Formula  Symmetry  Method  Mean interband ε2 from 800 to 2500 nm
Zr2Ni2Zn  P4/mbm  r2SCAN  44
ordered SrGe0.25Si0.75  Pmm2  r2SCAN  9.1
Ti5Rh4Cu  P4/mmm  r2SCAN  37
LuMo6Se8 Chevrel phase  -  r2SCAN  3.8
HfTaN  P3m1  r2SCAN  34
HfNi5P  P4/mmm  r2SCAN  34
LaMnCuSi2  I-4m2  r2SCAN  19
ThSn2  Cmcm  r2SCAN  41
HfZrS  C2/m  r2SCAN  28
Fe3Pd4Cu  P4/mmm  r2SCAN  28
NbMoRhPt  Pmmm  r2SCAN  36
Hf5AlPb2  I4/mcm  r2SCAN  35
La2NiGe3  P6/mmm  r2SCAN  20
YHf2P3  Immm  r2SCAN  15
Hf6MoIr5  Cmmm  r2SCAN  23
LaPdAl4Ge2  R-3m  r2SCAN  19
Ti3ZnB4  Pmmm  r2SCAN  34
YGeSb  Cmcm  r2SCAN  31
CaIrZnGe2  I-4m2  r2SCAN  30
Ca3Zn8Al  R3m  r2SCAN  67
Ca7Sb3O2  I4/mmm  r2SCAN  6.5
ScTi2InC  P4/mmm  r2SCAN  14
NpRu2RhB2  Cmmm  r2SCAN  36
YPd14Sn  P4/mmm  r2SCAN  49
MgV6Ge6  P6/mmm  r2SCAN  40
Pd4SnSi3  Pm  r2SCAN  22
titanium aluminide  Pnma  r2SCAN  34
CaMg2Ge  P4/nmm  r2SCAN  16
Ca2YHfSb4  P2/m  r2SCAN+rVV10  15
Hf4GaC2S  P-6m2  r2SCAN  30
TaCrP  P4/nmm  r2SCAN  45
La3HfSb5  P63/mcm  r2SCAN+rVV10  16